Calculations on Ba₂Cs₂S₆U (C2/m) with r²SCAN+rVV10 yield a rms displacement along one axis at 298 K (Cs) of 0.163 Å, a rms displacement along one axis at 298 K (Ba) of 0.129 Å, a rms displacement along one axis at 298 K (U) of 0.097 Å and a rms displacement along one axis at 298 K (S) of 0.126 Å.